First-principles data

Calculations on stannite Cu<sub>2</sub>CdGeTe<sub>4</sub> with r²SCAN+rVV10 yield a mean linear CTE at 300 K of 9.2 ×10⁻⁶ K⁻¹, a mean CLTE, 300 K to 1000 K of 9.7 ×10⁻⁶ K⁻¹, a fully quasi-harmonic thermal expansion coefficient at 300 K of 9.8 ×10⁻⁶ K⁻¹, an electronic part of the thermal expansion of 0.1 ×10⁻⁶ K⁻¹, a mode-averaged Grüneisen parameter ⟨γ⟩ at T = 300 K of 1.04 and a thermal pressure coefficient at 300 K of 1.5 MPa/K.